trigonal ZnCrPuO6 (P-31c) | r²SCAN | average volume per atom: 11.3 Å³ per atom
Cs4Mg2Cd2Sb3As (Fmm2), at 0.5 GPa | MS-B86bl | theoretical lowest direct bandgap: 0.533 eV
tetragonal ordered BeSe0.5S0.5 (P-4m2) | HSE06 | average volume per atom: 15.6 Å³ per atom
monoclinic Cu2CdSiSeS3 (Cm), at 300 kelvin | r²SCAN | phonon thermal conductivity along the a axis: 4.4 W/m·K | lattice thermal conductivity along the b axis: 4.3 W/m·K | phonon thermal conductivity parallel to c: 3.6 W/m·K
tetragonal Ba2OTe (P4/nmm), free carriers (electrons) | r2SCAN+SOC | Seebeck coefficient (1e+18 cm⁻³ doping, 600 K): -479 μV K⁻¹ | Seebeck coefficient (1e+19 cm⁻³ doping, 600 K): -284 μV K⁻¹ | Seebeck coefficient (1e+20 cm⁻³ doping, 600 K): -114 μV K⁻¹
tetragonal Ti2AuGa2 (P4/mbm) | r²SCAN | optical reflectivity R at 450 nm: 49 % | optical reflectivity R at 550 nm: 51 % | optical reflectivity R at 633 nm: 50 % | optical reflectivity R at 650 nm: 50 %
monoclinic KTi2Cl6 (C2/m) | HSE06 | theoretical VBM–CBM gap: 0.98 eV
SrAs3 (C2/m) | N12 | average volume per atom: 25.0 Å³ per atom
monoclinic C2H3KS3 (P21/c) | HSE06 | theoretical smallest valence-to-conduction band separation at the same k-point: 3.33 eV | theoretical electronic band gap Eg with SOC included: 3.27 eV
monoclinic Sc4IrPt5 (C2/m) | r²SCAN | PDOS(EF) of scandium 3d orbitals per eV per atom of Sc: 0.36 | PDOS(EF) of iridium 5d orbitals per eV per atom of Ir: 0.23 | PDOS(EF) of platinum 5d orbitals per eV per atom of Pt: 0.15
defect chalcopyrite CdGa2Te4 | r²SCAN | powder SHG coefficient: 80.5 pm/V | largest second-harmonic generation d coefficient for all-parallel polarisations: 110 pm/V | Miller's rule coefficient Δ: 0.177 pm/V
trigonal Cd6S2Se3Te (P31m), (10-10) facet, 6.4-Å-thick slab | LDA | surface ionization energy: 6.01 eV
SeTe (C2/m), -1% biaxial strain in the (001) plane | rev-vdW-DF2 | electronic density of states near the Fermi level (within about 0.2 eV): 0.305 states/eV per atom | avg. Fermi velocity vF: 7.875 10⁵ m/s | strain energy: 0.796 meV atom⁻¹ | mean in-plane stress (negative in compression): -0.502 GPa
tetragonal Tl2MgF4 (I4/mmm) | r2SCAN shifted to the HSE06 gap | ordinary refractive index at 589 nm: 1.91 | refractive index for 589 nm light polarised parallel to the c-axis: 1.87
orthorhombic KBePO4 (Pna21), oxygen vacancy | DD-RSH-CAM (remark: further charges may be stable; From another starting structure this defect rearranged the whole cell, so a lower form exists, its energies are upper limits, and its levels may be wrong) | charge-state transition level (2+/1+) referenced to the VBM: 3.72 eV | charge-state transition level (2+/1+) under the CBM: 6.41 eV | charge-state transition level (1+/0) referenced to the VBM: 4.88 eV | charge-state transition level (1+/0) under the CBM: 5.25 eV
hexagonal La3PtIn3Ge2 (P-62m) | r²SCAN | real permittivity ε′ at 633 nm: 3.7 | dielectric loss factor ε″ at 633 nm wavelength: 27
Sr2CuGa (P21/m) | r²SCAN | N(EF): 0.50 per eV per atom
Nb2WO3 (P4/mmm), (001) surface | r²SCAN | E_surf: 1.71 J/m^2
monoclinic Hf2Te3 (C2/m) | HSE06 | theoretical electronic band gap Eg with SOC included: 0.00 eV
tetragonal Ti2NbCu2Zn5 (P4/mbm) | r²SCAN | PDOS(EF) of titanium 3d orbitals per eV per atom of Ti: 1.21 | PDOS(EF) of niobium 4d orbitals per eV per atom of Nb: 0.85 | PDOS(EF) of copper 3d orbitals per eV per atom of Cu: 0.10 | PDOS(EF) of zinc 3d orbitals per eV per atom of Zn: 0.014
orthorhombic Ca2PF (Pmmn), (001) plane strained biaxially by +3%, remaining dimensions unchanged | r²SCAN | lowest Γ-point phonon frequency excluding acoustic modes (imaginary reported as negative): 83.57 cm-1
tetragonal Zr4AlGe (P4/mcc) | r²SCAN | unscreened free-carrier plasma energy ħω_p: 3.50 eV | smallest eigenvalue of the unscreened plasma frequency tensor: 3.10 eV | lowest plasmon energy: 16.88 eV | opaque-surface solar absorptance α_sol: 44 % | luminous transmittance of a 10 nm thick film: 25 % | hyperbolic window width: 0.00 eV
orthorhombic YAgBi2S5 (Cmc21) | r2SCAN shifted to the HSE06 gap+SOC | theoretical excess of the optical onset over the energy gap: 0.36 eV | threshold energy for direct absorption of 10 per micrometer: 2.35 eV | α_dir(589 nm): 5.1 per μm | ideal solar cell efficiency for a 0.5 μm thick absorber with direct absorption only: 24.3 %
K2LiInMo3O12 (P21) | r²SCAN | energy above the ground-state hull: 0.0 meV atom⁻¹ | cohesion energy: 5.19 eV atom⁻¹ | volumetric mass density: 3.57 g/cm³
orthorhombic Pt3Cu2In (Cmmm), (010) facet, 12.1-Å-thick slab | HSE06 | theoretical VBM–CBM gap: 0.00 eV
zinc-blende GaAs (F-43m), (110) plane strained biaxially by +2%, remaining dimensions unchanged | PBEsol+D3 | theoretical VBM–CBM gap: 0.15 eV; vs experiment: unstrained GaAs (sphalerite, F-43m): band gap 1.42 eV (298 K)
ScTiNi14 (P4/mmm) | r²SCAN | Ni–Ni nearest-neighbor distance: 2.44 Å | Sc–Ni nearest-neighbor distance: 2.51 Å | Ti–Ni nearest-neighbor distance: 2.51 Å
Cu17Al16Si4O42 (Cm) | r2SCAN+U+rVV10 | sliding energy barrier: 1.62 meV Å⁻² | interlayer sliding barrier (at the harder gap if there are two): 1.62 meV Å⁻²
amorphous Si45Al41Zr14 oxide | r2SCAN+rVV10 (remark: a learned potential made the glass; this method failed its lab check; its conductivities tend to be low) | 600 K thermal conductivity by the Allen-Feldman (AF) method: 1.13 W/m·K
film of Ti2O (01-11) (P-3m1) on AlGaN2 (010) (Pmc21) [wurtzite (10-10)] | r2SCAN+rVV10 | shortest interatomic distance across the interface: 1.99 Å | interface dipole: -0.494 eV
rhombohedral TlScSe2 (R-3m), free carriers (electrons) | r2SCAN+SOC (remark: The undoped crystal's own electrons and holes change the coefficient by 10 μV/K or more up to 10¹⁸ per cm³ at 600 K and up to 10¹⁹ at 900 K, and the second set's often at heavier doping and lower temperature too. Those values, of which some even have their sign reversed, hang on the gap, and on giving electrons and holes the same relaxation time. r2SCAN usually makes a gap too narrow. HSE06 gives these bands a gap of 0.88 eV) | Seebeck coefficient (1e+18 cm⁻³ doping, 300 K): -676 μV K⁻¹ | Seebeck coefficient (1e+19 cm⁻³ doping, 300 K): -478 μV K⁻¹ | Seebeck coefficient (1e+20 cm⁻³ doping, 300 K): -282 μV K⁻¹ | Seebeck coefficient (1e+21 cm⁻³ doping, 300 K): -102 μV K⁻¹
hexagonal ScMgIr (P-62m) | r²SCAN | ratio of absorption cross-section to particle volume for a small sphere suspended in water at wavelengths of 400 to 700 nm: 14 μm²/μm³ | ratio of absorption cross-section to particle volume for a small sphere suspended in water at wavelengths of 700 to 1350 nm: 4.1 μm²/μm³